Formula, Symmetry, Method, Remark, Result
Y4Ti4Pb3Ge, I4mm, HSE06 hybrid DFT, doubtful, volume of the conventional unit cell (Z = 2) 570.5 Å³
intermetallic PdNi2, P-3m1, EAM (force field), -, unit cell volume (3 atoms) 37.44 Å³; volume per atom 12.48 Å³
Ti, Im-3m, r2SCAN meta-GGA, -, volume of the unit cell (2 atoms) 34.41 Å³
hafnium sulfide (HfS2), P63/mmc, PBE+D3(BJ), -, unit cell volume (Z = 2) 128.3 Å³